Simulation summary

Calculations on amorphous Nb67La33 oxide with r2SCAN+rVV10 (remark: a learned potential made the glass) yield a Born effective charge averaged over La atoms of 4.57 e, a Born effective charge averaged over Nb atoms of 5.71 e and a Born effective charge averaged over O atoms of -2.45 e.
Calculations on Si$_{0.7}$Ca$_{0.3}$O$_{1.7}$ glass with r2SCAN+rVV10 (remark: a learned potential made the glass) yield a Born effective charge averaged over Ca atoms of 2.33 e, a Born effective charge averaged over O atoms of -1.69 e and a Born effective charge averaged over Si atoms of 3.14 e.
With r2SCAN+rVV10, we obtain for amorphous Zr58Ta30Nb12 oxide (remark: a learned potential made the glass) a Born effective charge averaged over Nb atoms of 5.66 e, a Born effective charge averaged over O atoms of -2.54 e, a Born effective charge averaged over Ta atoms of 6.11 e and a Born effective charge averaged over Zr atoms of 5.36 e.
With r2SCAN+rVV10, we obtain for In$_{0.15}$As$_{0.45}$Se$_{0.4}$ glass (remark: a learned potential made the glass) a Born effective charge averaged over As atoms of 0.52 e, a Born effective charge averaged over In atoms of 3.20 e and a Born effective charge averaged over Se atoms of -1.79 e.